compound & space group & system & functional & remark & result \\
\hline
Be$_3$Cd$_3$Se$_2$Te$_4$ & P3m1 & - & DFT (PBEsol) & without LO-TO splitting & highest zone-center phonon frequency 520 cm-1 \\
ordered GaAs$_{0.875}$P$_{0.125}$ & F$\bar{4}$3m & (1 1 0) surface, terminated by Ga$_4$As$_4$ over Ga$_4$As$_3$P, from the bulk band edges & HSE06 hybrid DFT & - & surface ionization energy 5.3 eV \\
Al$_4$CoSc$_2$Si$_2$ & I4/mmm & - & r2SCAN meta-GGA & - & phonon energy below which half of the resistivity at 77 K lies 23 meV \\
ordered CdSiAs$_{0.5}$Sb$_{1.5}$ & C2 & - & DFT (PBEsol) & doubtful: the gap is so narrow that the bands may be inverted & mean electron effective mass 0.03 m_e \\